## lithium iodate (P6_3, #173)
r2SCAN results
largest Pockels coefficient: 8.30 pm/V
largest n3r: 49.5 pm/V
largest n3r over the permittivity along the field: 7.31 pm/V

## Ba6 Nb2 O11 (P1, #1)
r2SCAN results
largest Pockels coefficient: 1.49 pm/V
largest n3r: 12.2 pm/V
largest n3r over the permittivity along the field: 0.49 pm/V

## Ag2ScGaSe4 (I-4)
r2SCAN and r2SCAN+rVV10 results
largest Pockels coefficient: 7.29 pm/V
largest n3r: 133 pm/V
largest n3r over the permittivity along the field: 13.6 pm/V

## Cu2 La1 O2 Sc1 Se2 (P4mm, #99)
r2SCAN results
largest Pockels coefficient: 10.3 pm/V
largest n3r: 229 pm/V
largest n3r over the permittivity along the field: 5.70 pm/V

## LaNb3O9 (C2)
r2SCAN results
largest Pockels coefficient: 64.5 pm/V
largest n3r: 775 pm/V
largest n3r over the permittivity along the field: 8.91 pm/V

## Bi2 Nb1 Rh2 Y1 (Pmn2_1, #31)
r2SCAN results
largest Pockels coefficient: 1.25 pm/V
largest n3r: 106 pm/V
largest n3r over the permittivity along the field: 4.10 pm/V

## indium sulfide (I4_1md, #109)
r2SCAN and r2SCAN+rVV10 results
largest Pockels coefficient: 2.54 pm/V
largest n3r: 23.0 pm/V
largest n3r over the permittivity along the field: 3.56 pm/V

## boron thiophosphate (I222, #23)
r2SCAN and r2SCAN+rVV10 results
largest Pockels coefficient: 2.30 pm/V
largest n3r: 16.5 pm/V
largest n3r over the permittivity along the field: 3.05 pm/V

## Ge1 In1 La1 S4 (P2_1, #4)
r2SCAN and r2SCAN+rVV10 results
largest Pockels coefficient: 3.62 pm/V
largest n3r: 67.7 pm/V
largest n3r over the permittivity along the field: 4.08 pm/V

## SrBi2SnO6 (R3)
r2SCAN results
largest Pockels coefficient: 23.2 pm/V
largest n3r: 266 pm/V
largest n3r over the permittivity along the field: 7.91 pm/V

## C1 Ga3 N3 Si1 (Pm, #6)
r2SCAN results
largest Pockels coefficient: 0.56 pm/V
largest n3r: 7.36 pm/V
largest n3r over the permittivity along the field: 0.75 pm/V

## Ba4 P2 Pd1 (I-42d, #122)
r2SCAN and r2SCAN+rVV10 results
largest Pockels coefficient: 1.88 pm/V
largest n3r: 56.3 pm/V
largest n3r over the permittivity along the field: 1.85 pm/V